Computed values

Task: estimate the DFT-r2SCAN result for ClF₃Sn₂ in P2₁3.
Answer: average on-site force constant of Sn 140 N/m, average on-site force constant of Cl 29 N/m and average on-site force constant of F 90 N/m

Task: estimate the r²SCAN+rVV10 result for BaSrAg2As2 in P-3m1.
Answer: average on-site force constant of Ba 65 N/m, average on-site force constant of Sr 64 N/m, average on-site force constant of Ag 69 N/m and average on-site force constant of As 92 N/m